## K2PdPo2 (Immm)
r2SCAN+rVV10 results
electrons per atom (filled shells, K 3p): 6.0
band centre from the valence band top (filled shells, K 3p): -14.64 eV
electrons per atom (filled shells, Pd 4d): 9.2
band centre from the valence band top (filled shells, Pd 4d): -2.50 eV
electrons per atom (filled shells, Po 6p): 4.7
band centre from the valence band top (filled shells, Po 6p): -2.15 eV

## MnPd3As2 (P-1)
r2SCAN results
electrons per atom (filled shells, Mn 3d): 5.6
band centre from the Fermi level (filled shells, Mn 3d): -3.13 eV
electrons per atom (filled shells, Pd 4d): 9.2
band centre from the Fermi level (filled shells, Pd 4d): -3.18 eV
electrons per atom (filled shells, As 4s): 1.7
band centre from the Fermi level (filled shells, As 4s): -11.50 eV

## LaFeGa2 (Cmcm)
r2SCAN results
electrons per atom (filled shells, Ga 4s): 1.2
band centre from the Fermi level (filled shells, Ga 4s): -6.37 eV
electrons per atom (filled shells, Ga 4p): 2.2
band centre from the Fermi level (filled shells, Ga 4p): -2.53 eV

## TaCuGaAl (Pmmm)
r2SCAN results
electrons per atom (filled shells, Ta 5d): 4.5
band centre from the Fermi level (filled shells, Ta 5d): -2.72 eV
electrons per atom (filled shells, Cu 3d): 9.7
band centre from the Fermi level (filled shells, Cu 3d): -3.60 eV
electrons per atom (filled shells, Ga 4s): 1.0
band centre from the Fermi level (filled shells, Ga 4s): -7.70 eV

## Y2ScCu2 (P4/mbm)
r2SCAN results
electrons per atom (filled shells, Y 4d): 2.3
band centre from the Fermi level (filled shells, Y 4d): -1.70 eV
electrons per atom (filled shells, Sc 3d): 1.7
band centre from the Fermi level (filled shells, Sc 3d): -1.02 eV
electrons per atom (filled shells, Cu 3d): 9.7
band centre from the Fermi level (filled shells, Cu 3d): -3.32 eV

## C11H8BrNO3 (P-1)
r2SCAN+rVV10 results
electrons per atom (filled shells, C 2p): 2.6
band centre from the valence band top (filled shells, C 2p): -4.92 eV
electrons per atom (filled shells, H 1s): 0.7
band centre from the valence band top (filled shells, H 1s): -5.43 eV
electrons per atom (filled shells, O 2p): 4.5
band centre from the valence band top (filled shells, O 2p): -3.66 eV

## RaSb2F12 (C2)
r2SCAN+rVV10 results
electrons per atom (filled shells, Sb 5s): 0.6
band centre from the valence band top (filled shells, Sb 5s): -6.50 eV
electrons per atom (filled shells, Sb 5p): 0.8
band centre from the valence band top (filled shells, Sb 5p): -3.39 eV
electrons per atom (filled shells, F 2p): 5.6
band centre from the valence band top (filled shells, F 2p): -1.33 eV

## Y3Pd12Ga (P4/mmm)
r2SCAN results
electrons per atom (filled shells, Y 4d): 2.0
band centre from the Fermi level (filled shells, Y 4d): -2.76 eV
electrons per atom (filled shells, Pd 4d): 9.3
band centre from the Fermi level (filled shells, Pd 4d): -2.59 eV
electrons per atom (filled shells, Ga 4s): 1.3
band centre from the Fermi level (filled shells, Ga 4s): -6.18 eV